First-principles data

* MoSi2V2 (space group P4/mbm): rSCAN unit-cell volume (Z = 2) 134.8 Å³, volume per atom 13.48 Å³
* Mg2Si2Y (space group P4/mmm): HSE06 unit-cell volume 100.4 Å³, number of formula units Z 1, volume per atom 20.08 Å³
* ClHo3O4 (space group R-3m): r2SCAN+D4 unit-cell volume (hexagonal axes, 48 atoms) 729.6 Å³, volume per atom 15.20 Å³
* Cd3Te4Zn (space group P-43m): r2SCAN+rVV10 unit-cell volume 263.0 Å³, number of formula units Z 1
* Y3GaN (space group Pm-3m): r²SCAN unit-cell volume 106.2 Å³, number of atoms in the cell 5
* B2Nb3Sn2Ti (space group P3m1): PBEsol unit-cell volume 127.2 Å³, number of atoms in the cell 8
* CuHfRuSc (space group P4mm): r²SCAN unit-cell volume 67.44 Å³, number of formula units Z 1
* CaAuAs (space group P63mc): PBEsol unit-cell volume (Z = 2) 130.2 Å³
* CdCs2Sn (space group Cmcm): r2SCAN+rVV10 unit-cell volume 718.4 Å³, number of formula units Z 4
* anti-CdI2-type OTi2: r²SCAN unit-cell volume (3 atoms) 36.30 Å³
* AuCu (space group Pmmn): vdW-DF3-opt2 unit-cell volume (Z = 2) 58.47 Å³
* VTaC2 (space group R-3m): PBEsol unit-cell volume (hexagonal axes) 119.0 Å³, number of formula units Z 3